Task: estimate the r²SCAN + SOC result for electrons as charge carriers in CaPtSi$_3$ in I4mm (remark: The undoped crystal's own electrons and holes change the coefficient by 10 μV/K or more up to 10²¹ per cm³ at 300 K, up to 10²¹ at 600 K and up to 10²¹ at 900 K, and the second set's often at heavier doping and lower temperature too. Those values hang on the overlap, and on giving electrons and holes the same relaxation time).
Answer: highest power factor over relaxation time (300 K) 0.069 ×10¹⁰ W/(m K² s), highest power factor over relaxation time (600 K) 0.30 ×10¹⁰ W/(m K² s) and highest power factor over relaxation time (900 K) 0.70 ×10¹⁰ W/(m K² s)

Task: estimate the r²SCAN + SOC result for valence-band holes in AlCuHg$_2$Se$_4$ in I-4 (remark: The undoped crystal's own electrons and holes change the coefficient by 10 μV/K or more up to 10¹⁸ per cm³ at 300 K, up to 10¹⁹ at 600 K and up to 10²⁰ at 900 K, and the second set's often at heavier doping and lower temperature too. Those values, of which some even have their sign reversed, hang on the gap, and on giving electrons and holes the same relaxation time. r2SCAN usually makes a gap too narrow. HSE06 gives these bands a gap of 0.82 eV).
Answer: highest power factor over relaxation time (with a coefficient of at least 100 microvolt per K, 300 K) 15 ×10¹⁰ W/(m K² s)

Q: What does HSE06 + SOC give for electrons as charge carriers in GaNbPt in F-43m?
A: The highest power factor over relaxation time (300 K) is 7.7 ×10¹⁰ W/(m K² s), the highest power factor over relaxation time (600 K) is 20 ×10¹⁰ W/(m K² s) and the highest power factor over relaxation time (900 K) is 45 ×10¹⁰ W/(m K² s).

Task: estimate the HSE06 + SOC result for electrons as charge carriers in S$_3$Sc$_2$ in P-1.
Answer: highest power factor over relaxation time (300 K) 19 ×10¹⁰ W/(m K² s), highest power factor over relaxation time (600 K) 32 ×10¹⁰ W/(m K² s) and highest power factor over relaxation time (900 K) 44 ×10¹⁰ W/(m K² s)

Q: What does r²SCAN + SOC give for electrons in CaMgIn4S8 in R3m?
A: The highest power factor over relaxation time (300 K) is 1.5 ×10¹⁰ W/(m K² s), the highest power factor over relaxation time (600 K) is 4.2 ×10¹⁰ W/(m K² s) and the highest power factor over relaxation time (900 K) is 7.5 ×10¹⁰ W/(m K² s).

Task: estimate the r²SCAN + SOC result for electrons as charge carriers in CsLaTe$_3$Zn in Cmcm.
Answer: highest power factor over relaxation time (300 K) 7.4 ×10¹⁰ W/(m K² s), highest power factor over relaxation time (600 K) 15 ×10¹⁰ W/(m K² s) and highest power factor over relaxation time (900 K) 23 ×10¹⁰ W/(m K² s)

Q: What does r²SCAN + SOC give for electrons as charge carriers in CdP$_4$Si$_2$Zn in I-4?
A: The highest power factor over relaxation time (300 K) is 11 ×10¹⁰ W/(m K² s), the highest power factor over relaxation time (600 K) is 33 ×10¹⁰ W/(m K² s) and the highest power factor over relaxation time (900 K) is 64 ×10¹⁰ W/(m K² s).

Task: estimate the r²SCAN + SOC result for electrons as charge carriers in Ca$_3$Ga$_2$P$_4$ in C2/c.
Answer: highest power factor over relaxation time (300 K) 24 ×10¹⁰ W/(m K² s), highest power factor over relaxation time (600 K) 42 ×10¹⁰ W/(m K² s) and highest power factor over relaxation time (900 K) 54 ×10¹⁰ W/(m K² s)

Q: What does HSE06 + SOC give for electrons in Ba2SrHf2O7 in I4/mmm?
A: The highest power factor over relaxation time (300 K) is 10 ×10¹⁰ W/(m K² s), the highest power factor over relaxation time (600 K) is 24 ×10¹⁰ W/(m K² s) and the highest power factor over relaxation time (900 K) is 38 ×10¹⁰ W/(m K² s).

Task: estimate the r²SCAN + SOC result for valence-band holes in Ag$_2$BeSnTe$_4$ in I-42m (remark: The undoped crystal's own electrons and holes change the coefficient by 10 μV/K or more up to 10²⁰ per cm³ at 300 K, up to 10²⁰ at 600 K and up to 10²¹ at 900 K, and the second set's often at heavier doping and lower temperature too. Those values, of which some even have their sign reversed, hang on the overlap, and on giving electrons and holes the same relaxation time. r2SCAN can close a real gap).
Answer: highest power factor over relaxation time (300 K) 8.8 ×10¹⁰ W/(m K² s), highest power factor over relaxation time (600 K) 26 ×10¹⁰ W/(m K² s) and highest power factor over relaxation time (900 K) 41 ×10¹⁰ W/(m K² s)

Task: estimate the HSE06 + SOC result for holes in Na2Ca2(CO3)3 in Amm2.
Answer: highest power factor over relaxation time (300 K) 8.4 ×10¹⁰ W/(m K² s), highest power factor over relaxation time (600 K) 16 ×10¹⁰ W/(m K² s) and highest power factor over relaxation time (900 K) 20 ×10¹⁰ W/(m K² s)

Task: estimate the r²SCAN + SOC result for holes in Cd2ZnTe3 in Cc.
Answer: highest power factor over relaxation time (300 K) 5.7 ×10¹⁰ W/(m K² s), highest power factor over relaxation time (600 K) 16 ×10¹⁰ W/(m K² s) and highest power factor over relaxation time (900 K) 30 ×10¹⁰ W/(m K² s)

Task: estimate the r²SCAN + SOC result for valence-band holes in Ag$_4$Ge$_2$HgS$_7$ in Cc (remark: The undoped crystal's own electrons and holes change the coefficient by 10 μV/K or more up to 10¹⁹ per cm³ at 900 K, and the second set's often at heavier doping and lower temperature too. Those values, of which some even have their sign reversed, hang on the gap, and on giving electrons and holes the same relaxation time. r2SCAN usually makes a gap too narrow. HSE06 gives these bands a gap of 1.62 eV).
Answer: highest power factor over relaxation time (300 K) 6.2 ×10¹⁰ W/(m K² s), highest power factor over relaxation time (600 K) 8.1 ×10¹⁰ W/(m K² s) and highest power factor over relaxation time (900 K) 8.3 ×10¹⁰ W/(m K² s)

Q: What does r²SCAN + SOC give for electrons as charge carriers in Ruddlesden–Popper O$_7$Sr$_3$Ti$_2$?
A: The highest power factor over relaxation time (300 K) is 8.8 ×10¹⁰ W/(m K² s), the highest power factor over relaxation time (600 K) is 20 ×10¹⁰ W/(m K² s) and the highest power factor over relaxation time (900 K) is 31 ×10¹⁰ W/(m K² s).

Task: estimate the HSE06 + SOC result for electrons in AuInSnSe3 in Cmcm.
Answer: highest power factor over relaxation time (300 K) 9.7 ×10¹⁰ W/(m K² s), highest power factor over relaxation time (600 K) 26 ×10¹⁰ W/(m K² s) and highest power factor over relaxation time (900 K) 42 ×10¹⁰ W/(m K² s)

Task: estimate the HSE06 + SOC result for electrons as charge carriers in AlGeTe$_3$ in P-31m.
Answer: highest power factor over relaxation time (300 K) 26 ×10¹⁰ W/(m K² s), highest power factor over relaxation time (600 K) 59 ×10¹⁰ W/(m K² s) and highest power factor over relaxation time (900 K) 86 ×10¹⁰ W/(m K² s)

Task: estimate the HSE06 + SOC result for electrons as charge carriers in AlCuTe$_2$ in I-42d.
Answer: highest power factor over relaxation time (300 K) 26 ×10¹⁰ W/(m K² s), highest power factor over relaxation time (600 K) 77 ×10¹⁰ W/(m K² s) and highest power factor over relaxation time (900 K) 120 ×10¹⁰ W/(m K² s)

Q: What does HSE06 + SOC give for electrons as charge carriers in BaP$_4$Pd$_2$ in I4/mmm?
A: The highest power factor over relaxation time (300 K) is 0.74 ×10¹⁰ W/(m K² s), the highest power factor over relaxation time (600 K) is 1.1 ×10¹⁰ W/(m K² s) and the highest power factor over relaxation time (900 K) is 1.2 ×10¹⁰ W/(m K² s).

Q: What does r²SCAN + SOC give for valence-band holes in MgO$_8$S$_2$Sr in R-3 (remark: The holes are so heavy that they may hop rather than move in bands, which the calculation assumes)?
A: The highest power factor over relaxation time (300 K) is 18 ×10¹⁰ W/(m K² s), the highest power factor over relaxation time (600 K) is 23 ×10¹⁰ W/(m K² s) and the highest power factor over relaxation time (900 K) is 22 ×10¹⁰ W/(m K² s).

Q: What does HSE06 + SOC give for valence-band holes in CdMg$_2$O$_3$ in P-3m1?
A: The highest power factor over relaxation time (300 K) is 65 ×10¹⁰ W/(m K² s), the highest power factor over relaxation time (600 K) is 100 ×10¹⁰ W/(m K² s) and the highest power factor over relaxation time (900 K) is 120 ×10¹⁰ W/(m K² s).

Q: What does HSE06 + SOC give for hole-type charge carriers in Hg4Te2SeS in I-42m?
A: The highest power factor over relaxation time (with a coefficient of at least 100 microvolt per K, 300 K) is 3.1 ×10¹⁰ W/(m K² s), the highest power factor over relaxation time (with a coefficient of at least 100 microvolt per K, 600 K) is 14 ×10¹⁰ W/(m K² s) and the highest power factor over relaxation time (with a coefficient of at least 100 microvolt per K, 900 K) is 31 ×10¹⁰ W/(m K² s).

Q: What does r²SCAN + SOC give for electrons as charge carriers in BaF$_2$O$_7$Si$_2$Y$_2$ in P-1?
A: The highest power factor over relaxation time (300 K) is 3.5 ×10¹⁰ W/(m K² s), the highest power factor over relaxation time (600 K) is 8.0 ×10¹⁰ W/(m K² s) and the highest power factor over relaxation time (900 K) is 12 ×10¹⁰ W/(m K² s).

Task: estimate the HSE result for electrons in KTmS2 in R-3m.
Answer: highest power factor over relaxation time (300 K) 13 ×10¹⁰ W/(m K² s), highest power factor over relaxation time (600 K) 35 ×10¹⁰ W/(m K² s) and highest power factor over relaxation time (900 K) 63 ×10¹⁰ W/(m K² s)

Q: What does HSE06 + SOC give for valence-band holes in Mg$_4$O$_5$Zn in C2/m?
A: The highest power factor over relaxation time (300 K) is 28 ×10¹⁰ W/(m K² s), the highest power factor over relaxation time (600 K) is 51 ×10¹⁰ W/(m K² s) and the highest power factor over relaxation time (900 K) is 63 ×10¹⁰ W/(m K² s).

Task: estimate the r²SCAN + SOC result for electrons in w-BN in P63mc.
Answer: highest power factor over relaxation time (300 K) 5.6 ×10¹⁰ W/(m K² s), highest power factor over relaxation time (600 K) 16 ×10¹⁰ W/(m K² s) and highest power factor over relaxation time (900 K) 29 ×10¹⁰ W/(m K² s)

Task: estimate the r²SCAN + SOC result for valence-band holes in Ca$_5$O$_6$Zn in C2/m.
Answer: highest power factor over relaxation time (300 K) 30 ×10¹⁰ W/(m K² s), highest power factor over relaxation time (600 K) 34 ×10¹⁰ W/(m K² s) and highest power factor over relaxation time (900 K) 36 ×10¹⁰ W/(m K² s)

Task: estimate the r²SCAN + SOC result for valence-band holes in C$_8$H$_8$BF$_2$LiN$_2$O$_4$ in P2$_1$/m (remark: The holes are so heavy that they may hop rather than move in bands, which the calculation assumes).
Answer: highest power factor over relaxation time (300 K) 2.4 ×10¹⁰ W/(m K² s), highest power factor over relaxation time (600 K) 1.4 ×10¹⁰ W/(m K² s) and highest power factor over relaxation time (900 K) 1.0 ×10¹⁰ W/(m K² s)

Task: estimate the r²SCAN + SOC result for valence-band holes in AgBF$_4$ in Pnma (remark: The holes are so heavy that they may hop rather than move in bands, which the calculation assumes).
Answer: highest power factor over relaxation time (300 K) 6.5 ×10¹⁰ W/(m K² s), highest power factor over relaxation time (600 K) 5.1 ×10¹⁰ W/(m K² s) and highest power factor over relaxation time (900 K) 3.9 ×10¹⁰ W/(m K² s)

Q: What does HSE06 + SOC give for valence-band holes in Ca$_2$MgO$_3$ in Immm?
A: The highest power factor over relaxation time (300 K) is 13 ×10¹⁰ W/(m K² s), the highest power factor over relaxation time (600 K) is 38 ×10¹⁰ W/(m K² s) and the highest power factor over relaxation time (900 K) is 59 ×10¹⁰ W/(m K² s).

Task: estimate the HSE06 + SOC result for electrons as charge carriers in La$_2$MgO$_6$Pt in R-3.
Answer: highest power factor over relaxation time (300 K) 14 ×10¹⁰ W/(m K² s), highest power factor over relaxation time (600 K) 30 ×10¹⁰ W/(m K² s) and highest power factor over relaxation time (900 K) 37 ×10¹⁰ W/(m K² s)

Q: What does HSE06 + SOC give for electrons in wurtzite BeS in P63mc?
A: The highest power factor over relaxation time (300 K) is 25 ×10¹⁰ W/(m K² s), the highest power factor over relaxation time (600 K) is 75 ×10¹⁰ W/(m K² s) and the highest power factor over relaxation time (900 K) is 130 ×10¹⁰ W/(m K² s).

Q: What does r²SCAN + SOC give for valence-band holes in O$_4$RhTa in I4$_1$md (remark: The undoped crystal's own electrons and holes change the coefficient by 10 μV/K or more up to 10¹⁸ per cm³ at 900 K, and the second set's often at heavier doping and lower temperature too. Those values hang on the gap, and on giving electrons and holes the same relaxation time. r2SCAN usually makes a gap too narrow. HSE06 gives these bands a gap of 2.72 eV)?
A: The highest power factor over relaxation time (300 K) is 9.7 ×10¹⁰ W/(m K² s), the highest power factor over relaxation time (600 K) is 21 ×10¹⁰ W/(m K² s) and the highest power factor over relaxation time (900 K) is 28 ×10¹⁰ W/(m K² s).